{"compound": "ilmenite-type calcium stannate", "method": "r2SCAN meta-GGA", "unit cell volume (hexagonal axes, Z = 6) [Å³]": 401.2}